{"formula": "alpha-bismuth orthotantalate", "case": "Ta self-interstitial, under the most favorable growth conditions for the defect", "xc": "r2SCAN with HSE06 band edges", "remark": "further charges may be stable", "defect formation energy of the +5 charge state for E_F at the valence band edge [eV]": -9.84, "defect formation energy of the +4 charge state for E_F at the valence band edge [eV]": -6.50, "defect formation energy of the +3 charge state for E_F at the valence band edge [eV]": -3.68, "defect formation energy of the +1 charge state for E_F at the valence band edge [eV]": 2.29}
{"formula": "cubic CaGd2O4", "sg": "Fd-3m", "xc": "r²SCAN", "rms vibrational amplitude of calcium along a single axis at T = 298 K [angstrom]": 0.081, "rms vibrational amplitude of gadolinium along a single axis at T = 298 K [angstrom]": 0.073, "rms vibrational amplitude of oxygen along a single axis at T = 298 K [angstrom]": 0.083}
{"formula": "K3CoO3", "sg": "P63/m", "xc": "r2SCAN+U", "T_C [K]": 10, "mean-field ordering temperature [K]": 15, "T_CW [K]": 15, "energy width of the spin-wave spectrum [meV]": 4.4, "spin-wave exchange stiffness D [meV Å²]": 8.0, "A_exch [pJ/m]": 0.09}
{"formula": "CaCo3Fe8O16", "sg": "R3m", "xc": "r2SCAN+U", "shear modulus G [GPa]": 59, "elastic modulus [GPa]": 159}
{"formula": "PbSn3SeS3", "sg": "Amm2", "xc": "PBEsol", "formation enthalpy [eV/atom]": -0.5}
{"formula": "hexagonal Co4Ni3", "sg": "P63/m", "xc": "HSE06", "magnetization M [μB per atom]": 1.5}
{"formula": "a-Ga37.1Mg3.7O59.3", "xc": "r2SCAN+rVV10", "remark": "a learned potential made the glass; this method failed its lab check; its conductivities tend to be low", "harmonic (Allen-Feldman) thermal conductivity at 100 K [W/m-K]": 0.491, "harmonic (Allen-Feldman) thermal conductivity at 150 K [W/m-K]": 0.664, "harmonic (Allen-Feldman) thermal conductivity at 200 K [W/m-K]": 0.778, "harmonic (Allen-Feldman) thermal conductivity at 250 K [W/m-K]": 0.856, "harmonic (Allen-Feldman) thermal conductivity at 400 K [W/m-K]": 0.978, "harmonic (Allen-Feldman) thermal conductivity at 500 K [W/m-K]": 1.02}
{"formula": "hexagonal lithium strontium orthophosphate(11-22) surface", "sg": "P63", "xc": "r²SCAN", "surface energy σ [J/m²]": 0.8}
{"formula": "orthorhombic AgLaS3Sr", "sg": "Pnma", "xc": "r²SCAN", "K_0 [GPa]": 62}
{"formula": "BeAl2Po4", "sg": "I-4", "xc": "r2SCAN+rVV10", "electron effective mass in the ab plane [m0]": 0.11, "effective mass of electrons along the crystallographic c axis [m0]": 0.34}
{"formula": "monoclinic AuPSr2", "sg": "P21/m", "case": "300 K", "xc": "r2SCAN+rVV10", "κ_L along a in a single 100 nm grain [W/m-K]": 1.3, "lattice thermal conductivity along the b axis within a single 100 nm grain [W/m-K]": 1.4, "phonon thermal conductivity in the c direction inside one 100 nm grain [W/m-K]": 1.4}
{"formula": "tetragonal AuNi2Zn3", "sg": "P4/mmm", "xc": "OFR2", "density of states within about 0.2 eV of the Fermi energy [states/eV per atom]": 0.370}
{"formula": "Pt6CdAg3", "sg": "Pm", "xc": "PET-MAD-S 1.6 (machine-learned potential)", "volume per atom [A^3/atom]": 16}
{"formula": "tetragonal Ag8BaIn4", "sg": "I4/mmm", "xc": "r²SCAN", "volume per atom [A^3/atom]": 21}
{"formula": "triclinic Br6KLi2Mn", "sg": "P-1", "xc": "HSE06", "maximum absolute local magnetic moment on Mn (atomic-sphere integration) [Bohr magnetons]": 3.98}
{"formula": "Hf2Cu2Ga", "sg": "P4/mbm", "xc": "r²SCAN", "5d-projected local density of states at the Fermi level per eV per hafnium atom": 0.79, "3d-projected local density of states at the Fermi level per eV per copper atom": 0.14, "4s-projected local density of states at the Fermi level per eV per gallium atom": 0.013, "4p-projected local density of states at the Fermi level per eV per gallium atom": 0.31}
{"formula": "EuMnI4", "sg": "P2/m", "xc": "r2SCAN+U+rVV10", "m_h* along b [m0]": 5.1}
{"formula": "orthorhombic Ba2GeZn3", "sg": "Fmmm", "xc": "r²SCAN", "5d-projected local density of states at the Fermi level per eV per barium atom": 0.51, "3d-projected local density of states at the Fermi level per eV per zinc atom": 0.004, "4s-projected local density of states at the Fermi level per eV per germanium atom": 0.016, "4p-projected local density of states at the Fermi level per eV per germanium atom": 0.25}
{"formula": "orthorhombic Au5Fe", "sg": "Cmmm", "xc": "r²SCAN", "remark": "not the ground state", "density of states within about 0.2 eV of the Fermi energy [states/eV per atom]": 0.462, "spin polarization near E_F [%]": -43.95, "maximum local spin moment [Bohr magnetons]": 3.324}
{"formula": "orthorhombic gadolinium nickelate(121) surface", "xc": "PET-MAD, on structures that it relaxed and DFT didn't", "remark": "on (121), O next to Gd and Ni, H to O", "co-adsorption energy of neighbouring H2O fragments from a machine-learning interatomic potential at its own optimised geometries [eV]": -1.63}
{"formula": "orthorhombic ClKO2", "sg": "Cmcm", "case": "Br replacing Cl, on 1 of 8 sublattice sites", "xc": "HSE06", "calculated widest band gap in the vicinity of the Fermi level [eV]": 3.747, "calculated energy separation between the highest filled and lowest empty states [eV]": 3.747}
{"formula": "hexagonal AlGa3Se4", "sg": "P63mc", "case": "300 K", "xc": "r2SCAN+rVV10", "median mean free path of heat carriers [nm]": 110, "median group velocity of heat-carrying phonons [km/s]": 2.1, "median τ_ph (heat carriers) [ps]": 42}
{"formula": "rhombohedral Bi2SSe2", "sg": "R3m", "case": "F replacing S", "xc": "DD-RSH-CAM", "ε(0/+1) − E_v [eV]": 1.03, "E_c − ε(0/+1) [eV]": 0.00}
{"formula": "cubic Li2Mg2NO9P3", "sg": "P213", "case": "H interstitial defect", "xc": "HSE06", "ε(-1/+1) − E_v [eV]": 4.29, "E_c − ε(-1/+1) [eV]": 3.17}